Computed values

[DFT (r2SCAN)] CaPd2As2 in I4/mmm, No. 139: density = 7.07 g/cm³, energy above competing phases = 15 meV/atom, cohesive energy = 4.00 eV/atom, states at Fermi level = 0.35 per eV per atom
[DFT (r2SCAN)] Ca2YCu2Al7 in R-3m, No. 166: interband ε2 (0.5 eV) = 88, interband ε2 (0.75 eV) = 44, interband ε2 (1 eV) = 31, interband ε2 (1.25 eV) = 31, interband ε2 (1.5 eV) = 27, interband ε2 (2 eV) = 24
[DFT (r2SCAN)] WPtCu in P4/nmm, No. 129, (100) facet, 5.5 Å thick layer: mean distance to the nearest neighbour = 2.523 Å, distance between the film's outermost nuclei = 3.981 Å, shortest distance between two atoms = 2.442 Å
[r2SCAN+rVV10] Pd(111) on NbN(001) (rock salt structure): work of separation = 3.04 J/m², work of adhesion (at most twice the metal's surface energy) = 3.04 J/m², contact angle = 52 degrees, spacing = 2.11 Å
[DFT (r2SCAN)] Sc4RhAu3 in Pmmm, No. 47: interband ε2 (3 eV) = 7.0, interband ε2 (5 eV) = 8.5
[G0W0 with the Bethe-Salpeter equation (from r2SCAN)] NaLuS2 in R-3m (remark: estimated for the indirect exciton, with the direct one at 4.57 eV): calculated optical gap by G0W0 and the Bethe-Salpeter equation = 3.52 eV
[r2SCAN+rVV10] C18H10S4 in P-1, No. 2, at a pressure of 8 GPa: calculated band gap = 0.55 eV
[DFT (r2SCAN)] Sc4SiS2 in Cmcm, No. 63, (011) facet: surface energy = 1.09 J/m2
[DFT (r2SCAN)] CuAl in P212121, No. 19: absorption of a small sphere in water (400 to 700 nm) = 7.9 μm²/μm³, absorption of a small sphere in water (700 to 1350 nm) = 2.2 μm²/μm³
[r2SCAN+DMFT at 600 K with a fixed double counting] MnNiSi2 in P21, double counting: fixed, bands: r2scan, kelvin: 600: magnetic ions' share of the states at the poorer edge of the gap by DMFT, taken as 0 if there is no gap or a wide band sets it = 0.00 %
[DFT (r2SCAN)] La2Pd15Au2 in R-3m, No. 166: electrons per atom (filled shells, Au 5d) = 9.7, band centre from the Fermi level (filled shells, Au 5d) = -4.08 eV
[DFT (r2SCAN)] Zr6Fe0.25Pt0.75Sb2 in P-62m, No. 189, random-alloy phase: mixing energy = 0.9 meV/atom, interaction parameter = 0.043 eV per shared site, net spin moment = 0.00 μB/atom, density = 8.04 g/cm³, volume above Vegard's law = -0.3 %
[DFT (r2SCAN)] Ce4O4S3 in Pbam, No. 55, 600 K: frequency below which heat is carried in 100 nm grains (50%) = 50 cm-1, frequency below which heat is carried in 100 nm grains (90%) = 160 cm-1
[SG4] NiAg8 in I4/mmm, No. 139, [001], [100] shear strain component = +6.75%: density of states within about 0.2 eV of the Fermi level = 0.351 states/eV per atom
[r2SCAN shifted to the HSE06 gap] Ba2SrWO6 in R-3, No. 148: onset of direct absorption at 1 per μm = 4.80 eV, calculated onset above band gap = 0.35 eV, onset of direct absorption at 10 per μm = 4.94 eV, direct absorption at 589 nm = 0.00 per μm, efficiency of an ideal solar cell 0.5 μm thick by direct absorption = 0.0 %
[r2SCAN+rVV10 with HSE06 band edges] Ga2TeS4 in I4/m, S vacancy: zero phonon line (electron capture at charge 0) = 1.72 eV, relaxation energy (electron capture at charge 0) = 1.31 eV, mean phonon energy (electron capture at charge 0) = 23 meV, lower bound on the Huang Rhys factor (electron capture at charge 0) = 57.9, classical barrier to nonradiative capture (electron capture at charge 0) = 0.03 eV